Simulation summary

crystal	space group	method	result
HfCo6Ge6	No. 191	r²SCAN	energy above hull 74 meV/atom; cohesive energy 4.62 eV/atom; states at Fermi level 0.50 per eV per atom; unenhanced Sommerfeld coefficient 15.2 mJ/(mol K²); density 9.64 g/cm³; formation energy with spin-orbit coupling -0.159 eV/atom
Nb5Ir	No. 65	r²SCAN	energy above hull 27 meV/atom; cohesive energy 6.85 eV/atom; states at Fermi level 0.53 per eV per atom; unenhanced Sommerfeld coefficient 7.56 mJ/(mol K²); density 10.57 g/cm³; formation energy with spin-orbit coupling -0.305 eV/atom
Mg6Ga3Sn	P21/c	r²SCAN	energy above hull 122 meV/atom; cohesive energy 2.28 eV/atom; states at Fermi level 0.24 per eV per atom; unenhanced Sommerfeld coefficient 5.7 mJ/(mol K²); density 3.69 g/cm³; formation energy with spin-orbit coupling -0.072 eV/atom
Y3Rh	No. 63	r²SCAN	energy above hull 37 meV/atom; cohesive energy 4.93 eV/atom; states at Fermi level 1.00 per eV per atom; unenhanced Sommerfeld coefficient 9.40 mJ/(mol K²); density 5.61 g/cm³
La8NTe3S3	No. 166	r2SCAN+rVV10	energy above hull 78 meV/atom; cohesive energy 5.56 eV/atom; states at Fermi level 0.33 per eV per atom; unenhanced Sommerfeld coefficient 11.7 mJ/(mol K²); density 5.89 g/cm³; formation energy with spin-orbit coupling -1.868 eV/atom
La6Au3N2	I4/mmm	r²SCAN	energy above hull 87 meV/atom; cohesive energy 4.94 eV/atom; states at Fermi level 1.06 per eV per atom; unenhanced Sommerfeld coefficient 27.4 mJ/(mol K²); density 8.10 g/cm³; formation energy with spin-orbit coupling -1.005 eV/atom
Cs3Y2PaS6	No. 12	r2SCAN+rVV10	energy above hull 23 meV/atom; cohesive energy 5.04 eV/atom; states at Fermi level 0.45 per eV per atom; unenhanced Sommerfeld coefficient 12.7 mJ/(mol K²); density 4.82 g/cm³; formation energy with spin-orbit coupling -2.014 eV/atom
Y3IrGa3Si2	No. 189	r²SCAN	energy above hull 62 meV/atom; cohesive energy 5.00 eV/atom; states at Fermi level 0.22 per eV per atom; unenhanced Sommerfeld coefficient 4.59 mJ/(mol K²); density 6.97 g/cm³; formation energy with spin-orbit coupling -0.849 eV/atom
PdPt5Zn6	P2/m	r²SCAN	energy above hull 0.0 meV/atom; cohesive energy 4.07 eV/atom; states at Fermi level 0.19 per eV per atom; unenhanced Sommerfeld coefficient 5.3 mJ/(mol K²); density 14.46 g/cm³; formation energy with spin-orbit coupling -0.603 eV/atom
La3Au4Al7	C2/m	r²SCAN	energy above hull 62 meV/atom; cohesive energy 4.33 eV/atom; states at Fermi level 0.38 per eV per atom; unenhanced Sommerfeld coefficient 12.7 mJ/(mol K²); density 7.98 g/cm³; formation energy with spin-orbit coupling -0.740 eV/atom
NbAl2	Cmcm	r²SCAN	energy above hull 77 meV/atom; cohesive energy 4.92 eV/atom; states at Fermi level 0.30 per eV per atom; unenhanced Sommerfeld coefficient 2.13 mJ/(mol K²); density 4.98 g/cm³
PtV3O9	No. 15	r²SCAN	energy above hull 55 meV/atom; cohesive energy 5.54 eV/atom; states at Fermi level 0.16 per eV per atom; unenhanced Sommerfeld coefficient 4.9 mJ/(mol K²); density 4.17 g/cm³; formation energy with spin-orbit coupling -2.067 eV/atom
La6In5Al	No. 71	r²SCAN	energy above hull 35 meV/atom; cohesive energy 3.86 eV/atom; states at Fermi level 0.39 per eV per atom; unenhanced Sommerfeld coefficient 11.2 mJ/(mol K²); density 6.52 g/cm³
NbMnSn4	P6222	r²SCAN	energy above hull 16 meV/atom; cohesive energy 3.84 eV/atom; states at Fermi level 0.49 per eV per atom; unenhanced Sommerfeld coefficient 6.90 mJ/(mol K²); density 7.84 g/cm³; formation energy with spin-orbit coupling -0.056 eV/atom
Ti5RhSb2	No. 140	r²SCAN	energy above hull 46 meV/atom; cohesive energy 4.82 eV/atom; states at Fermi level 1.03 per eV per atom; unenhanced Sommerfeld coefficient 19.44 mJ/(mol K²); density 6.80 g/cm³; formation energy with spin-orbit coupling -0.579 eV/atom
CaLaPd4	No. 216	r²SCAN	energy above hull 6 meV/atom; cohesive energy 4.52 eV/atom; states at Fermi level 0.66 per eV per atom; unenhanced Sommerfeld coefficient 9.30 mJ/(mol K²); density 8.61 g/cm³